Mo$_{2}$Rh$_{2}$Pt$_{5}$ (C2/m, #12) was studied in DFT (r2SCAN), where its volume-specific absorption cross-section σ$_{abs}$/V of a small sphere in H₂O (400–700 nm) equals 7.0 μm²/μm³ and its volume-specific absorption cross-section σ$_{abs}$/V of a small sphere in H₂O (700–1350 nm) equals 2.3 μm²/μm³.

Within DFT (PBEsol), Rh2Cu3Al3 (P-62m) is found to have a c$_{33}$ of 272.4 GPa, a c$_{44}$ of 67.68 GPa, a Poisson's ratio (Voigt–Reuss–Hill average) of 0.339, a longitudinal sound velocity v$_{l}$ (polycrystalline) of 5.625 km/s, a v$_{t}$ (polycrystal) of 2.774 km/s and a Θ$_{D}$ (elastic) of 390.2 K.